At the r2SCAN with spin–orbit coupling level, C2H4O in P21/c shows a valence spin splitting of 0.00 meV, a valence spin splitting coefficient α of 0.00 eV Å, a conduction spin splitting of 0.00 meV and a conduction spin splitting coefficient α of 0.00 eV Å.

According to r2SCAN with spin–orbit coupling, RbKCdBr4 in P21/m has a valence spin splitting of 0.00 meV, a valence spin splitting coefficient α of 0.00 eV Å, a conduction spin splitting of 0.00 meV and a conduction spin splitting coefficient α of 0.00 eV Å.

According to r2SCAN with spin–orbit coupling, Cs5Rb3Cl8 in R-3m has a valence spin splitting of 0.00 meV, a valence spin splitting coefficient α of 0.00 eV Å, a conduction spin splitting of 0.00 meV and a conduction spin splitting coefficient α of 0.00 eV Å.

According to r2SCAN with spin–orbit coupling, C12H8N2NaO8P in P-1 has a valence spin splitting of 0.00 meV, a valence spin splitting coefficient α of 0.00 eV Å, a conduction spin splitting of 0.00 meV and a conduction spin splitting coefficient α of 0.00 eV Å.

At the r2SCAN with spin–orbit coupling level, CaPtTeO6 in P312 shows a valence spin splitting of 52 meV and a conduction spin splitting of 92 meV.

At the r2SCAN with spin–orbit coupling level, C10H10N4O2 in P-1 shows a valence spin splitting of 0.00 meV, a valence spin splitting coefficient α of 0.00 eV Å, a conduction spin splitting of 0.00 meV and a conduction spin splitting coefficient α of 0.00 eV Å.

According to r2SCAN with spin–orbit coupling, C5H9NO6P2S in P-1 has a valence spin splitting of 0.00 meV, a valence spin splitting coefficient α of 0.00 eV Å, a conduction spin splitting of 0.00 meV and a conduction spin splitting coefficient α of 0.00 eV Å.

According to r2SCAN with spin–orbit coupling, K7O2Br3 in I4/mmm has a valence spin splitting of 0.00 meV, a valence spin splitting coefficient α of 0.00 eV Å, a conduction spin splitting of 0.00 meV and a conduction spin splitting coefficient α of 0.00 eV Å.

According to r2SCAN with spin–orbit coupling, PbC12N4H10Cl2 in P-1 has a valence spin splitting of 0.00 meV, a valence spin splitting coefficient α of 0.00 eV Å, a conduction spin splitting of 0.00 meV and a conduction spin splitting coefficient α of 0.00 eV Å.

At the r2SCAN with spin–orbit coupling level, Li2NiH6 in Fm-3m shows a valence spin splitting of 0.00 meV, a valence spin splitting coefficient α of 0.00 eV Å, a conduction spin splitting of 0.00 meV and a conduction spin splitting coefficient α of 0.00 eV Å.

According to r2SCAN with spin–orbit coupling, Na6SnI8 in Fm-3m has a valence spin splitting of 0.00 meV, a valence spin splitting coefficient α of 0.00 eV Å, a conduction spin splitting of 0.00 meV and a conduction spin splitting coefficient α of 0.00 eV Å.

At the r2SCAN with spin–orbit coupling level, Na3OsH7 in P42/mnm shows a valence spin splitting of 0.00 meV, a valence spin splitting coefficient α of 0.00 eV Å, a conduction spin splitting of 0.00 meV and a conduction spin splitting coefficient α of 0.00 eV Å.

At the r2SCAN with spin–orbit coupling level, BaSrCe2O6 in P21/m shows a valence spin splitting of 0.00 meV, a valence spin splitting coefficient α of 0.00 eV Å, a conduction spin splitting of 0.00 meV and a conduction spin splitting coefficient α of 0.00 eV Å.

At the r2SCAN with spin–orbit coupling level, ScCl3·6H2O in P21/c shows a valence spin splitting of 0.00 meV, a valence spin splitting coefficient α of 0.00 eV Å, a conduction spin splitting of 0.00 meV and a conduction spin splitting coefficient α of 0.00 eV Å.

At the r2SCAN with spin–orbit coupling level, SrPdCl6 in R-3m shows a valence spin splitting of 0.00 meV, a valence spin splitting coefficient α of 0.00 eV Å, a conduction spin splitting of 0.00 meV and a conduction spin splitting coefficient α of 0.00 eV Å.

According to r2SCAN with spin–orbit coupling, BaIn2P2 in R-3m has a valence spin splitting of 0.00 meV, a valence spin splitting coefficient α of 0.00 eV Å, a conduction spin splitting of 0.00 meV and a conduction spin splitting coefficient α of 0.00 eV Å.

According to r2SCAN with spin–orbit coupling, C21H14BrFO2S in P-1 has a valence spin splitting of 0.00 meV, a valence spin splitting coefficient α of 0.00 eV Å, a conduction spin splitting of 0.00 meV and a conduction spin splitting coefficient α of 0.00 eV Å.

According to r2SCAN with spin–orbit coupling, Na2Ti6O13 in C2/m has a valence spin splitting of 0.00 meV, a valence spin splitting coefficient α of 0.00 eV Å, a conduction spin splitting of 0.00 meV and a conduction spin splitting coefficient α of 0.00 eV Å.

At the r2SCAN with spin–orbit coupling level, C12H13N5O5 in P21 shows a valence spin splitting of 0.00 meV and a conduction spin splitting of 0.00 meV.

At the r2SCAN with spin–orbit coupling level, CsAgTe2 in C2/m shows a valence spin splitting of 0.00 meV, a valence spin splitting coefficient α of 0.00 eV Å, a conduction spin splitting of 0.00 meV and a conduction spin splitting coefficient α of 0.00 eV Å.

According to r2SCAN with spin–orbit coupling, CsRb2As in P63/mmc has a valence spin splitting of 0.00 meV, a valence spin splitting coefficient α of 0.00 eV Å, a conduction spin splitting of 0.00 meV and a conduction spin splitting coefficient α of 0.00 eV Å.

According to r2SCAN with spin–orbit coupling, C7H5AgN2 in P21/c has a valence spin splitting of 0.00 meV, a valence spin splitting coefficient α of 0.00 eV Å, a conduction spin splitting of 0.00 meV and a conduction spin splitting coefficient α of 0.00 eV Å.

At the r2SCAN with spin–orbit coupling level, C14H14Cl2N2OZn in P-1 shows a valence spin splitting of 0.00 meV, a valence spin splitting coefficient α of 0.00 eV Å, a conduction spin splitting of 0.00 meV and a conduction spin splitting coefficient α of 0.00 eV Å.

According to r2SCAN with spin–orbit coupling, Cs3HClF in P21/m has a valence spin splitting of 0.00 meV, a valence spin splitting coefficient α of 0.00 eV Å, a conduction spin splitting of 0.00 meV and a conduction spin splitting coefficient α of 0.00 eV Å.

According to r2SCAN with spin–orbit coupling, Rb2CaThTe4 in P2/m has a valence spin splitting of 0.00 meV, a valence spin splitting coefficient α of 0.00 eV Å, a conduction spin splitting of 0.00 meV and a conduction spin splitting coefficient α of 0.00 eV Å.

According to r2SCAN with spin–orbit coupling, SnGe2Se3 in P3m1 has a valence spin splitting of 95 meV and a conduction spin splitting of 72 meV.

According to r2SCAN with spin–orbit coupling, RbHgBrCl2 in Cmcm has a valence spin splitting of 0.00 meV, a valence spin splitting coefficient α of 0.00 eV Å, a conduction spin splitting of 0.00 meV and a conduction spin splitting coefficient α of 0.00 eV Å.

At the r2SCAN with spin–orbit coupling level, C18H9BBrF2N3 in P-1 shows a valence spin splitting of 0.00 meV, a valence spin splitting coefficient α of 0.00 eV Å, a conduction spin splitting of 0.00 meV and a conduction spin splitting coefficient α of 0.00 eV Å.

At the r2SCAN with spin–orbit coupling level, RbLaZnS3 in Cmcm shows a valence spin splitting of 0.00 meV, a valence spin splitting coefficient α of 0.00 eV Å, a conduction spin splitting of 0.00 meV and a conduction spin splitting coefficient α of 0.00 eV Å.

At the r2SCAN with spin–orbit coupling level, CuInAl4Se8 in C2 shows a valence spin splitting of 0.00 meV, a valence spin splitting coefficient α of 0.13 eV Å, a conduction spin splitting of 0.00 meV and a conduction spin splitting coefficient α of 0.13 eV Å.

According to r2SCAN with spin–orbit coupling, C26H22N6 in P-1 has a valence spin splitting of 0.00 meV, a valence spin splitting coefficient α of 0.00 eV Å, a conduction spin splitting of 0.00 meV and a conduction spin splitting coefficient α of 0.00 eV Å.

According to r2SCAN with spin–orbit coupling, Fr2TlAs in Amm2 has a valence spin splitting of 130 meV and a conduction spin splitting of 130 meV.